First-principles data

With DFT (r2SCAN), we obtain for cubic V$_{3}$Co$_{2}$P [Fd-3m, no. 227] a highest magnetic moment on any atom of 1.02 μB, a magnetic polarization J of 0.81 T, a Fermi-level spin polarization magnitude of 95 % and an energy of the lowest non-ferromagnetic order relative to the ferromagnetic state of 20 meV per magnetic atom.
With DFT (r2SCAN), we obtain for monoclinic Fe$_{2}$(NH$_{3}$)$_{2}$S$_{3}$ [Cm, no. 8] a highest magnetic moment on any atom of 3.36 μB, a magnetic polarization J of 0.00 T and an energy of the lowest non-ferromagnetic order relative to the ferromagnetic state of -514 meV per magnetic atom.
With DFT (PBE), we obtain for tetragonal RbMnF$_{4}$ [P4/mmm, no. 123] a highest magnetic moment on any atom of 3.23 μB, a magnetic polarization J of 0.46 T, a Fermi-level spin polarization magnitude of 100 % and an energy of the lowest non-ferromagnetic order relative to the ferromagnetic state of 1 meV per magnetic atom. Measurements on RbMnF4 (phase not stated) find an ordered moment of 2.97 μB (for Mn, 1.5 K, neutron powder diffraction).
Calculations on ZnFeO2 [P-4m2] with r2SCAN+U yield a highest magnetic moment on any atom of 3.30 μB, a magnetic polarization J of 0.00 T and an energy of the lowest non-ferromagnetic order relative to the ferromagnetic state of -96 meV per magnetic atom.
With DFT (r2SCAN), we obtain for rhombohedral LiCrTc$_{2}$O$_{6}$ [R3, no. 146] a highest magnetic moment on any atom of 2.37 μB, a magnetic polarization J of 0.34 T and an energy of the lowest non-ferromagnetic order relative to the ferromagnetic state of -152 meV per magnetic atom.
Calculations on Cs2CrSnBr6 [P4/mmm] with r2SCAN+rVV10 yield a highest magnetic moment on any atom of 3.61 μB, a magnetic polarization J of 0.00 T, a Fermi-level spin polarization magnitude of 0.0 % and an energy of the lowest non-ferromagnetic order relative to the ferromagnetic state of -6 meV per magnetic atom.
Calculations on orthorhombic K$_{2}$Ti$_{4}$F$_{13}$ [Fmmm, no. 69] with r2SCAN+U (remark: the magnetic order is undecided) yield a highest magnetic moment on any atom of 1.06 μB, a magnetic polarization J of 0.00 T, a Fermi-level spin polarization magnitude of 0.0 % and an energy of the lowest non-ferromagnetic order relative to the ferromagnetic state of -3 meV per magnetic atom.
With DFT (r2SCAN), we obtain for cubic Co$_{3}$PtN [Pm-3m, no. 221] a highest magnetic moment on any atom of 1.70 μB, a magnetic polarization J of 1.20 T, a Fermi-level spin polarization magnitude of 84 % and an energy of the lowest non-ferromagnetic order relative to the ferromagnetic state of 81 meV per magnetic atom.
Calculations on orthorhombic Na$_{3}$Li$_{2}$Mn$_{6}$P$_{6}$ [Cmm2, no. 35] with DFT (r2SCAN) yield a highest magnetic moment on any atom of 3.56 μB, a magnetic polarization J of 0.00 T, a Fermi-level spin polarization magnitude of 0.0 % and an energy of the lowest non-ferromagnetic order relative to the ferromagnetic state of -477 meV per magnetic atom.
With r2SCAN+U, we obtain for triclinic tetravanadium heptoxide [P-1, no. 2] a highest magnetic moment on any atom of 1.43 μB, a magnetic polarization J of 0.63 T and an energy of the lowest non-ferromagnetic order relative to the ferromagnetic state of 7 meV per magnetic atom.
Calculations on hexagonal Ti$_{2}$Co$_{3}$Ni$_{3}$ [P6$_{3}$/mmc, no. 194] with DFT (r2SCAN) yield a highest magnetic moment on any atom of 1.25 μB, a magnetic polarization J of 0.36 T, a Fermi-level spin polarization magnitude of 75 % and an energy of the lowest non-ferromagnetic order relative to the ferromagnetic state of 70 meV per magnetic atom.
With hybrid DFT (HSE06), we obtain for trigonal U$_{2}$O$_{2}$Se [P-3m1, no. 164] a highest magnetic moment on any atom of 2.20 μB and a magnetic polarization J of 0.00 T.
With r2SCAN+U, we obtain for trigonal RbMnReCl$_{7}$ [P3m1, no. 156] a highest magnetic moment on any atom of 4.24 μB, a magnetic polarization J of 0.00 T and an energy of the lowest non-ferromagnetic order relative to the ferromagnetic state of -32 meV per magnetic atom.
With DFT (r2SCAN), we obtain for Th4Pa3Rh3 [P63mc] (remark: the magnetic order is undecided) a highest magnetic moment on any atom of 0.18 μB, a magnetic polarization J of 0.04 T, a Fermi-level spin polarization magnitude of 6 % and an energy of the lowest non-ferromagnetic order relative to the ferromagnetic state of 0.2 meV per magnetic atom.
With DFT (r2SCAN), we obtain for calcite-type ytterbium orthoborate (remark: the magnetic order is undecided) a highest magnetic moment on any atom of 0.93 μB, a magnetic polarization J of 0.20 T and an energy of the lowest non-ferromagnetic order relative to the ferromagnetic state of 1 meV per magnetic atom.
Calculations on hexagonal NiMnS$_{2}$ [P6$_{3}$mc, no. 186] with DFT (r2SCAN) yield a highest magnetic moment on any atom of 4.17 μB, a magnetic polarization J of 0.57 T and an energy of the lowest non-ferromagnetic order relative to the ferromagnetic state of 50 meV per magnetic atom.